Formula & Space group & Case & Functional & Remark & Result \\
\hline
Mg2TeSe & I-42d & Se vacancy & r2SCAN+rVV10 with HSE06 band edges & further charges may be stable & emission linewidth at room temperature for electron capture by the +2 charge state 0.54 eV \\
cubic Mg$_{6}$ZrO$_{8}$ & Fm$\bar{3}$m & interstitial hydrogen & r2SCAN with HSE06 band edges & The perfect crystal gains by a distortion that a defect or a carrier set off in another calculation, so it is probably unstable at 0 K, and these numbers are for the undistorted form & PL FWHM (300 K, hole capture, initial charge 0) 0.77 eV \\
monoclinic ZrSnF$_{6}$ & P2/c & aluminum at the zirconium position & r2SCAN+rVV10 with HSE06 band edges & further charges may be stable & emission linewidth at room temperature for electron capture by the 0 charge state 0.80 eV \\
orthorhombic BaAl$_{4}$S$_{7}$ & Pmn2$_{1}$ & interstitial barium & r2SCAN with HSE06 band edges & further charges may be stable & PL FWHM (300 K, hole capture, initial charge +1) 0.32 eV \\
chalcopyrite cadmium germanium phosphide & I$\bar{4}$2d & phosphorus-on-cadmium antisite defect & r2SCAN with HSE06 band edges & - & PL FWHM (300 K, hole capture, initial charge 0) 0.33 eV \\
aluminum arsenide & - & aluminum-on-arsenic antisite defect & r2SCAN with HSE06 band edges & - & PL FWHM (300 K, hole capture, initial charge -1) 0.30 eV \\
CuZn2AlS4 & I-42m & N on S's site & r2SCAN with HSE06 band edges & further charges may be stable & emission linewidth at room temperature for electron capture by the 0 charge state 0.30 eV \\
triclinic Sc$_{11}$Nb$_{3}$O$_{24}$ & P1 & iron at the scandium position, site at 0.53 0.28 0.18, multiplicity 1, Wyckoff letter a & r2SCAN with HSE06 band edges & further charges may be stable & emission linewidth at room temperature for electron capture by the +1 charge state 0.75 eV \\
orthorhombic BaGa$_{2}$Se$_{4}$ & Cccm & nitrogen at the selenium position, 8l Wyckoff site, x = 0.24, y = 0.91, z = 0 & r2SCAN+rVV10 with HSE06 band edges & - & emission linewidth at room temperature for electron capture by the 0 charge state 0.51 eV \\
trigonal BaAg$_{2}$MgV$_{2}$O$_{8}$ & P$\bar{3}$ & oxygen-site vacancy, Wyckoff site 6g, x = 0.09, y = 0.33, z = 0.68 & r2SCAN with HSE06 band edges & - & PL FWHM (300 K, hole capture, initial charge +1) 0.60 eV \\
tetragonal Mg$_{2}$Zn$_{3}$SeS$_{4}$ & I$\bar{4}$m2 & fluorine at the sulfur position, Wyckoff position 4f (0, 0.5, 0.64) & r2SCAN with HSE06 band edges & - & PL FWHM (300 K, hole capture, initial charge -1) 0.57 eV \\
tetragonal BaSm$_{2}$PtO$_{5}$ & P4/mbm & samarium-on-platinum antisite defect & r2SCAN with HSE06 band edges & - & PL FWHM (300 K, hole capture, initial charge 0) 0.74 eV \\
triclinic CuP$_{10}$ & P$\bar{1}$ & interstitial hydrogen & r2SCAN+rVV10 with HSE06 band edges & - & PL FWHM (300 K, hole capture, initial charge -1) 0.32 eV \\
monoclinic Ba$_{2}$Sc$_{2}$(B$_{2}$O$_{5}$)(BO$_{3}$)$_{2}$ & C2/c & potassium at the barium position & r2SCAN with HSE06 band edges & further charges may be stable & emission linewidth at room temperature for electron capture by the 0 charge state 0.84 eV \\
BaSnSi3O9 & P-6c2 & Cr on Sn's site & r2SCAN with HSE06 band edges & - & emission linewidth at room temperature for electron capture by the 0 charge state 0.75 eV \\
tetragonal tritin tetroxide & P4$_{2}$/mbc & oxygen-site vacancy, Wyckoff site 8g, x = 0.33, y = 0.83, z = 0.25 & r2SCAN with HSE06 band edges & - & emission linewidth at room temperature for electron capture by the +1 charge state 0.51 eV \\